Calculations on CoZnRbCs5O5 (Cm, monoclinic) with r²SCAN+U+rVV10 yield a total magnetic moment per atom of 0.23 Bohr magnetons per atom. With DFT-r2SCAN, we obtain for Co2NiPt (I-4m2) a density of states at the Fermi level of 0.69 per eV per atom. In the lab, BaMoO4 (I41/a) shows a formation enthalpy of -370 kcal/mol (298 K). Calculations on scheelite-type barium molybdate with DFT-PBEsol yield a formation energy from the elements of -2.60 eV/atom. With MACE-MPA-0 (machine-learned potential), we obtain for delta-Ni2Al3 (P-3m1, trigonal) (+1.5% shear, axes [0001] and [11-20]) a lowest zone-center optical phonon frequency (negative if imaginary) of 180.3 1/cm. With DFT-r2SCAN, we obtain for ZrVPb (I4/mmm) (on the lattice of ZrVSb) a mean nearest-neighbour (NN) spacing of 2.821 angstrom and a mean bond length between the Pb site and its 9 nearest neighbours of 2.845 angstrom. With DFT-HSE06, we obtain for TaInSrO5 (C2/c, monoclinic) an electronic contribution to the dielectric constant of 3.73, a refractive index of 1.93, a Δn of 0.051, a R (below E_g) of 0.101 and an α_el of 13.6 Å³ per formula unit. Calculations on theta-Al13Fe4 (C2/m, monoclinic) with DFT-r2SCAN yield a second-order elastic constant C11 of 257 GPa, a second-order elastic constant C12 of 82.4 GPa, a second-order elastic constant C13 of 70.1 GPa, a second-order elastic constant C22 of 233 GPa, a second-order elastic constant C23 of 38.1 GPa and a second-order elastic constant C33 of 277 GPa. Calculations on cubic HfN(100) grown on hexagonal BN(0001) with r²SCAN+rVV10 yield a shortest interatomic distance across the interface of 2.82 angstrom and an interfacial dipole of 0.480 eV. Calculations on AuPd2Mo (R-3m, rhombohedral) with DFT-r2SCAN yield a formation energy from the elements of -0.03 eV/atom. Calculations on C14H11Br2N (P21, monoclinic) with r²SCAN+rVV10 yield a second-order elastic constant C44 of 6.7 GPa, a second-order elastic constant C55 of 3.8 GPa, a second-order elastic constant C66 of 3.9 GPa, a second-order elastic constant C15 of -0.7 GPa, a second-order elastic constant C25 of -0.9 GPa and a second-order elastic constant C35 of 3.8 GPa. With r²SCAN+rVV10, we obtain for Cs2La2ZrSe6 (C2/m) an effective electron mass in the b direction of 0.54 m0, a m_e* at 15° from [101] of 0.89 m0 and a m_e* at 5° from [10−1] of 2.1 m0. Calculations on TaRu4Ti3 (Pmmm, orthorhombic) with DFT-PBEsol yield a formation energy from the elements of -0.65 eV/atom. With DFT-r2SCAN, we obtain for Al3Fe4Mo (P4/mmm, tetragonal) (remark: metallic, and in good metals electrons carry most of the heat) a Pugh's ductility index (B/G) of 1.76, a longitudinal wave speed c_L of 6.08 km/s, a shear-wave speed c_s of 3.46 km/s, an average elastic wave velocity v_m of 3.85 km/s, a Debye characteristic temperature of 489 K and a κ_L,min of 1.3 W m-1 K-1. Calculations on WV4 (R-3m, rhombohedral) with BLYP yield an electronic DOS in a window of about ±0.2 eV centered on the Fermi energy of 1.450 states/eV per atom. With r²SCAN+rVV10, we obtain for ScAuSrTe3 (P21/m, monoclinic) an electron effective mass m* of 0.45 m0. With r²SCAN+rVV10, we obtain for VAgBaTe3 (P21/m, monoclinic) a formation energy from the elements of -0.93 eV/atom. With DFT-r2SCAN, we obtain for AuKC2 (P4/mmm, tetragonal) an electric field gradient (EFG) V_zz at potassium nuclei of 3.54 ×10²¹ V/m², an asymmetry parameter of the electric field gradient at K of 0.00, a modulus of the potassium nuclear quadrupole coupling e²Qq/h of 5.16 MHz, a highest K NQR frequency of 2.58 MHz and an asymmetry parameter of the electric field gradient at C of 0.00. Calculations on GaCoYTe5 (P1, triclinic) with r²SCAN+rVV10 yield a formation energy from the elements of -0.68 eV/atom. With r²SCAN+rVV10, we obtain for AlHfSiOxNy glass (Al:Hf:Si = 56:33:11, O:N = 50:50) (remark: a learned potential made the glass) an average Born effective charge of Al of 2.80 e, an average Born effective charge of Hf of 4.38 e, an average Born effective charge of N of -2.65 e, an average Born effective charge of O of -2.24 e and an average Born effective charge of Si of 3.20 e. Calculations on Zn2Cu2MnTi2 (I4/mmm, tetragonal) with DFT-r2SCAN (remark: the magnetic order is undecided) yield a total magnetic moment per atom of 0.00 Bohr magnetons per atom. Calculations on V2TiN (P4/nmm, tetragonal) (at the lattice parameters of ZrV2N) with DFT-r2SCAN yield a bulk modulus K of 133 GPa. With r²SCAN+rVV10, we obtain for L21 Co2FeAl(100) grown on tetragonal Mn3Ga(001) a work of separation per unit area of 5.68 J m-2, a shortest interatomic distance across the interface of 2.46 angstrom and a contact potential difference of -0.08 eV. With r²SCAN+rVV10, we obtain for TiSrBaSe4 (10-1) (P21/m, monoclinic) (terminated by Sr over Se) an azimuthally averaged tensile surface stress of 0.2 N/m. Calculations on scandium oxyfluoride (Pnma, orthorhombic) with PET-OMAD-S (machine-learned potential) yield a bulk modulus K of 138 GPa. Calculations on Sc2AgGa3 (Pmm2) with DFT-r2SCAN yield a density of states at the Fermi level of 0.51 per eV per atom. Calculations on CrFeRh6 (P4/mmm) with DFT-r2SCAN yield a Drude plasma frequency of 5.43 eV, an RMS Fermi velocity of 4.39 ×10⁵ m/s, a figure of merit ρ_0λ of 8.01 ×10⁻¹⁶ Ω m², a ħω_p,min of 5.05 eV, a maximum plasma frequency of 5.61 eV and a resistivity–mean free path product along the best axis of 7.82 ×10⁻¹⁶ Ω m². With DFT-r2SCAN, we obtain for ZrY6S8 (Fm-3m, cubic) (remark: metallic, and in good metals electrons carry most of the heat) a Pugh's ductility index (B/G) of 1.77, a longitudinal wave speed c_L of 5.92 km/s, a shear-wave speed c_s of 3.36 km/s, an average elastic wave velocity v_m of 3.74 km/s, a Debye characteristic temperature of 398 K and a κ_L,min of 0.90 W m-1 K-1. With rigid-ion Morse (force field), we obtain for Sr5ZnO6 (C2/m) a lowest zone-center optical phonon frequency (negative if imaginary) of -103.0 1/cm. With DFT-r2SCAN, we obtain for ordered Ba0.5Ca0.5B6 (Fm-3m, cubic) a number of 5p electrons per barium atom in filled states of 5.9, a DOS-weighted average of E − E_F over occupied Ba 5p states of -12.27 eV, a number of 2p electrons per boron atom in filled states of 2.5 and a DOS-weighted average of E − E_F over occupied B 2p states of -4.31 eV. Calculations on CeFe4Sb12 (Im-3) with DFT-r2SCAN yield a total magnetic moment per atom of 0.00 Bohr magnetons per atom. With rev-vdW-DF2, we obtain for Rh4MgGe6 (001) (I-42m, tetragonal) (d_slab = 9.0 Å) a work function Φ of 4.97 eV. Calculations on LiRbSeO4 (P63, hexagonal) with DFT-r2SCAN yield an electron effective mass m* of 0.65 m0.